formula, symmetry, functional, result
Ni3Ga, Pm-3m, PBE+D2, magnetic moment 0.72 μB per formula unit
BiKSn, "P63mc, No. 186", r²SCAN, magnetic moment per formula unit 0.00 μB
BK3P2, "I4/mmm, No. 139", r²SCAN+rVV10, total magnetic moment 0.00 μB per formula unit
BCdCuS3, "P1, No. 1", HSEsol, net magnetic moment 0.00 μB per formula unit